Computed values

Formula & Symmetry & experiment & Method & Remark & Result \\
\hline
NaScVBr6 & P-31c & - & r2SCAN+U+rVV10 & - & in-plane electron effective mass m*ab 6.5 m₀; electron m* (∥ c) 43 m₀ \\
CsLiThO3 (cesium lithium thorium oxide) & Cmcm & - & DFT (r2SCAN) & - & mean atoms-in-molecules (AIM) basin volume for Cs 35.3 Å^3; mean atoms-in-molecules (AIM) basin volume for Li 3.0 Å^3; mean atoms-in-molecules (AIM) basin volume for Th 19.1 Å^3; mean atoms-in-molecules (AIM) basin volume for O 18.1 Å^3 \\
KNi4O8 (potassium nickel oxide) & R-3m & - & r2SCAN+U & the magnetic order is undecided & largest atom-resolved magnetic moment 0.91 Bohr magnetons; spontaneous magnetization 0.07 T \\
TiPd6Au & P4/mmm & - & DFT (r2SCAN) & - & R(450 nm) 67 %; R(550 nm) 68 %; R(633 nm) 69 %; R(650 nm) 68 % \\
CuAu6Zn5 intermetallic & Cmmm & - & DFT (r2SCAN) & - & ε″ (interband, 3 eV) 11; ε″ (interband, 5 eV) 4.4 \\
CaLa2ThN4 (calcium lanthanum thorium nitride) & I4/mmm & - & r2SCAN shifted to the HSE06 gap with spin–orbit coupling & - & index of refraction at 589 nm for light polarized perpendicular to the c-axis 3.02; nc(589 nm) 2.99 \\
Zn3PI3 & Pm & Zn3PI3 (disordered defect zincblende, F-43m): density 4.87 g/cm³ & r2SCAN+rVV10 & - & energy above the hull (EAH) 0.0 meV per atom; cohesive energy (E_coh) 2.39 eV/atom; mass per unit volume 4.93 g cm⁻³; formation energy per atom including spin-orbit coupling -0.525 eV/atom \\
K2RuF8 (potassium ruthenium fluoride) & C2/m & - & DFT (r2SCAN) & - & average spin moment ms per Ru site including the moments it induces 2 Bohr magnetons \\